| Formula | Space group | Theory | Result |
|---|---|---|---|
| In2Ba2O5 | No. 46 | r²SCAN | number of electrons in occupied 2p states per O atom 5.1; DOS-weighted average of E − E_VBM over occupied O 2p states -1.83 eV |
| Rh2CaGe2 | No. 139 | r²SCAN | number of electrons in occupied 4d states per Rh atom 8.4; band center ε_4d − E_F of occupied Rh states -3.01 eV; number of electrons in occupied 4s states per Ge atom 1.5; band center ε_4s − E_F of occupied Ge states -9.30 eV; number of electrons in occupied 4p states per Ge atom 3.0; band center ε_4p − E_F of occupied Ge states -3.70 eV |
| InZn6Ag | No. 25 | r²SCAN | number of electrons in occupied 5p states per In atom 3.5; band center ε_5p − E_F of occupied In states -4.24 eV |
| CuCsO2 | No. 63 | r²SCAN | number of electrons in occupied 5p states per Cs atom 5.9; DOS-weighted average of E − E_VBM over occupied Cs 5p states -7.55 eV; number of electrons in occupied 3d states per Cu atom 9.0; DOS-weighted average of E − E_VBM over occupied Cu 3d states -3.12 eV; number of electrons in occupied 2p states per O atom 5.1; DOS-weighted average of E − E_VBM over occupied O 2p states -2.51 eV |
| Mg4Sc5La | No. 123 | r²SCAN | number of electrons in occupied 5d states per La atom 2.8; band center ε_5d − E_F of occupied La states -1.03 eV; number of electrons in occupied 4f states per La atom 0.1; band center ε_4f − E_F of occupied La states -0.61 eV; number of electrons in occupied 3d states per Sc atom 2.0; band center ε_3d − E_F of occupied Sc states -0.88 eV |
| AgBaSb | No. 187 | r2SCAN+rVV10 | number of electrons in occupied 5p states per Sb atom 4.6; DOS-weighted average of E − E_VBM over occupied Sb 5p states -2.35 eV |
| ordered LaIn0.2Al0.8 | No. 123 | r²SCAN | number of electrons in occupied 5d states per La atom 2.3; band center ε_5d − E_F of occupied La states -1.86 eV; number of electrons in occupied 4f states per La atom 0.1; band center ε_4f − E_F of occupied La states -1.01 eV; number of electrons in occupied 5s states per In atom 1.2; band center ε_5s − E_F of occupied In states -5.33 eV |
| AuPt2PdSc4 | No. 166 | r²SCAN | number of electrons in occupied 5d states per Au atom 9.6; band center ε_5d − E_F of occupied Au states -5.44 eV |
| PuTlLiCl5 | No. 15 | r2SCAN+U | number of electrons in occupied 3p states per Cl atom 5.5; DOS-weighted average of E − E_VBM over occupied Cl 3p states -2.67 eV |
| MnPt3Ga2 | C2/m | r²SCAN | number of electrons in occupied 3d states per Mn atom 5.5; band center ε_3d − E_F of occupied Mn states -3.35 eV; number of electrons in occupied 5d states per Pt atom 9.0; band center ε_5d − E_F of occupied Pt states -4.17 eV; number of electrons in occupied 4s states per Ga atom 1.1; band center ε_4s − E_F of occupied Ga states -8.00 eV |
| ordered Sr0.25Ca0.75Rh2 | No. 160 | r²SCAN | number of electrons in occupied 4d states per Rh atom 8.5; band center ε_4d − E_F of occupied Rh states -2.16 eV |
| FeCaP4O12 | No. 15 | r2SCAN+U | number of electrons in occupied 3d states per Fe atom 6.2; DOS-weighted average of E − E_VBM over occupied Fe 3d states -3.09 eV; number of electrons in occupied 3p states per P atom 1.1; DOS-weighted average of E − E_VBM over occupied P 3p states -7.36 eV; number of electrons in occupied 2p states per O atom 5.0; DOS-weighted average of E − E_VBM over occupied O 2p states -4.73 eV |
| ScNiSr3O6 | No. 15 | r2SCAN+U | number of electrons in occupied 3d states per Ni atom 8.1; DOS-weighted average of E − E_VBM over occupied Ni 3d states -3.59 eV; number of electrons in occupied 3d states per Sc atom 1.3; DOS-weighted average of E − E_VBM over occupied Sc 3d states -2.77 eV; number of electrons in occupied 2p states per O atom 5.2; DOS-weighted average of E − E_VBM over occupied O 2p states -2.36 eV |
| GaMn2B2 | No. 65 | r²SCAN | number of electrons in occupied 3d states per Mn atom 5.8; band center ε_3d − E_F of occupied Mn states -2.71 eV; number of electrons in occupied 4s states per Ga atom 1.0; band center ε_4s − E_F of occupied Ga states -8.10 eV; number of electrons in occupied 4p states per Ga atom 2.3; band center ε_4p − E_F of occupied Ga states -4.51 eV |
| Co2Bi2O7 | No. 227 | r2SCAN+U | number of electrons in occupied 6s states per Bi atom 1.6; band center ε_6s − E_F of occupied Bi states -8.86 eV; number of electrons in occupied 6p states per Bi atom 1.2; band center ε_6p − E_F of occupied Bi states -4.73 eV; number of electrons in occupied 3d states per Co atom 7.1; band center ε_3d − E_F of occupied Co states -2.71 eV |
| Zn6Ti5Mg | No. 71 | r²SCAN | number of electrons in occupied 3d states per Ti atom 3.2; band center ε_3d − E_F of occupied Ti states -1.40 eV; number of electrons in occupied 3d states per Zn atom 9.9; band center ε_3d − E_F of occupied Zn states -7.28 eV |
| ScCuCaTe3 | No. 62 | r2SCAN+rVV10 | number of electrons in occupied 5p states per Te atom 4.9; DOS-weighted average of E − E_VBM over occupied Te 5p states -3.06 eV |
| TaRb2OCl5 | No. 107 | r2SCAN+rVV10 | number of electrons in occupied 3p states per Cl atom 5.5; DOS-weighted average of E − E_VBM over occupied Cl 3p states -1.68 eV |
| Zr4VZn3 | P4/mmm | r²SCAN | number of electrons in occupied 4d states per Zr atom 3.4; band center ε_4d − E_F of occupied Zr states -1.75 eV; number of electrons in occupied 3d states per V atom 3.8; band center ε_3d − E_F of occupied V states -1.82 eV; number of electrons in occupied 3d states per Zn atom 9.9; band center ε_3d − E_F of occupied Zn states -7.28 eV |
| PtSr6Sb2 | No. 189 | r2SCAN+rVV10 | number of electrons in occupied 5d states per Pt atom 9.5; band center ε_5d − E_F of occupied Pt states -2.71 eV; number of electrons in occupied 5s states per Sb atom 1.8; band center ε_5s − E_F of occupied Sb states -9.29 eV; number of electrons in occupied 5p states per Sb atom 5.0; band center ε_5p − E_F of occupied Sb states -2.48 eV |
| GaInTl2Br4 | No. 10 | r2SCAN+rVV10 | number of electrons in occupied 4s states per Ga atom 1.9; DOS-weighted average of E − E_VBM over occupied Ga 4s states -3.90 eV; number of electrons in occupied 4p states per Ga atom 0.9; number of electrons in occupied 4p states per Br atom 5.3; DOS-weighted average of E − E_VBM over occupied Br 4p states -3.00 eV |
| BaAlBO3F2 | No. 190 | r²SCAN | number of electrons in occupied 2p states per O atom 5.1; DOS-weighted average of E − E_VBM over occupied O 2p states -2.09 eV; number of electrons in occupied 2p states per F atom 5.7; DOS-weighted average of E − E_VBM over occupied F 2p states -2.72 eV |
| Ti3NbGe2C2 | P3m1 | r²SCAN | number of electrons in occupied 4p states per Ge atom 2.8; band center ε_4p − E_F of occupied Ge states -3.36 eV; number of electrons in occupied 2p states per C atom 3.3; band center ε_2p − E_F of occupied C states -3.96 eV |
| AmYbBa2O6 | No. 12 | r²SCAN | number of electrons in occupied 6d states per Am atom 1.6; DOS-weighted average of E − E_VBM over occupied Am 6d states -3.23 eV; number of electrons in occupied 5f states per Am atom 5.8; DOS-weighted average of E − E_VBM over occupied Am 5f states -1.23 eV; number of electrons in occupied 2p states per O atom 4.9; DOS-weighted average of E − E_VBM over occupied O 2p states -2.30 eV |